DFT results

Sc-Ag-Zn compound ScAg$_{3}$Zn$_{2}$ (space group P6$_{3}$/mmc) by SevenNet-0 (machine-learned potential) → shear modulus (Hill average) 13.27 GPa, Young's modulus (Hill average) 37.73 GPa, elastic constant C11 121.1 GPa, elastic constant C12 96.57 GPa, elastic constant C13 59.35 GPa, elastic constant C33 85.95 GPa
MgYCuGa (space group F-43m) by PET-MAD-S 1.6 (machine-learned potential) → shear modulus (Hill average) 24.83 GPa, Young's modulus (Hill average) 65.63 GPa, elastic constant C11 94.92 GPa, elastic constant C12 44.68 GPa, elastic constant C44 24.63 GPa, Poisson's ratio (Hill average) 0.322